Calculated properties

B3V (C2/m) | DFT (PBEsol) | volume of the conventional unit cell 121.7 Å³ | number of formula units Z 4
body-centered cubic Sr | PET-OMAD-S (machine-learned potential) | cell volume V 102.1 Å³ | number of atoms in the cell 2 | volume per atom 51.06 Å³